r²SCAN predicts that La₂Cu(SeO₃)₄ (space group No. 14) has an atomic volume of 16 A^3/atom. r²SCAN predicts that KLiZnSe₂ (space group No. 119) has a me* (DOS) of 0.23 m_e, an effective density of states in the conduction band at 300 K of 2.7e+18 cm^-3, a gap to the next-higher conduction band of 1.36 eV, a hole effective mass of 1.1 m_e, a hole density-of-states effective mass of 4.4 m_e and an effective density of states for holes at T = 300 K of 2.3e+20 cm^-3. r2SCAN+rVV10 predicts that Tl₂MnSiSe₄ (space group No. 121) has an energy above the ground-state hull of 0.0 meV per atom, a cohesive energy (E_coh) of 3.62 eV per atom, a calculated density of 6.46 g/cm³ and a formation enthalpy with spin-orbit coupling of -0.608 eV per atom. r²SCAN predicts that YCuSnTe₂Se (space group No. 63) has an electronic band gap at the r2SCAN level without SOC of 1.07 eV. r2SCAN+U shifted to the HSE06 gap predicts that Ba₂ScMoO₆ (space group No. 139) has a calculated onset–gap separation (E_onset − E_gap) of 1.86 eV, an E_onset (direct absorption, α = 10/μm) of 3.05 eV, an α_dir(589 nm) of 0.10 per μm and an ideal solar cell efficiency η (thickness L = 0.5 μm, direct absorption) of 3.8 %. SevenNet-l3i5 (machine-learned potential) gives InTaSe₄ (space group No. 13) a shear modulus (VRH average) of 7.20 GPa, an E_Hill of 20.33 GPa, a νH of 0.412, a speed of sound (longitudinal, polycrystalline) of 2.698 km s⁻¹, a S-wave velocity of the polycrystalline material of 1.044 km s⁻¹ and a θD from the mean sound velocity of 119.5 K. HSE predicts that K₃Ag(SCN)₄ (space group No. 14) has a calculated lowest direct bandgap of 4.83 eV and a calculated Eg^SOC of 4.82 eV. r²SCAN gives Pt₃Ag₂ (space group No. 63) a total magnetic moment per atom of 0.0 μB per atom. r2SCAN+rVV10 shifted to the HSE06 gap gives Cs2SrCdSb2 (space group Pmc21) a long-wavelength index of refraction of 3.06, a high-frequency dielectric constant of 9.35, an index of refraction at 589 nm of 3.81, a long-wavelength birefringence of 0.069, a birefringence value (Δn) at λ = 589 nm of 0.448 and an E_onset (direct absorption, α = 1/μm) of 1.09 eV. SevenNet-l3i5 (machine-learned potential) gives YScIn₂N₄ (space group No. 119) ((001) plane strained biaxially by +3%) a total energy per atom referenced to zero strain of 17.27 meV per atom and an avg. in-plane stress (+ = tension) of 6.683 GPa. GLLB-SC predicts that AlGaP₂Te₄Se₄ (space group No. 1) (-0.5% strain applied along the [100] axis) (remark: doubtful) has a harmonic average of the effective mass of holes over crystal directions of 0.526 m_e. r²SCAN gives A15 V₃Ir a one-dimensional rms displacement of V atoms at 298 K of 0.058 Å and a one-dimensional rms displacement of Ir atoms at 298 K of 0.051 Å.